First-principles data

| compound | symmetry | system | functional | remark | result |
|---|---|---|---|---|---|
| trigonal Be2MgN2 | P-3m1 | - | ensemble Monte Carlo (on r2SCAN's valleys corrected by HSE06) | - | peak electron drift velocity 2.13 10⁷ cm/s; applied field needed to bring electrons to 90% of their highest drift velocity 830 kV/cm; Monte Carlo electron mobility along the field 260 cm²/Vs; average carrier energy for electrons under a 100 kV/cm applied field 0.057 eV; average electron velocity over the first 50 nm at 100 kV/cm 1.00 10⁷ cm/s; v_drift (electrons, F = 100 kV/cm) 1.06 10⁷ cm/s |
| trigonal Cd2YLiTe4 | P3m1 | bands: hse06, direction: fastest, kelvin: 300, field: 100, length: 50 | ensemble Monte Carlo (on r2SCAN's valleys corrected by HSE06) | still rising where the simulation ends | peak electron drift velocity 0.65 10⁷ cm/s |
| tetragonal MgLi2Se2 | P4_2/nmc | bands: hse06, direction: fastest, kelvin: 300, field: 100, length: 50 | ensemble Monte Carlo (on r2SCAN's valleys corrected by HSE06) | - | peak electron drift velocity 1.42 10⁷ cm/s; applied field needed to bring electrons to 90% of their highest drift velocity 120 kV/cm; drop in electron drift velocity from its peak to its value at twice the peak field 12 %; v_drift (electrons, F = 100 kV/cm) 1.20 10⁷ cm/s; average carrier energy for electrons under a 100 kV/cm applied field 0.099 eV; average electron velocity over the first 50 nm at 100 kV/cm 1.15 10⁷ cm/s |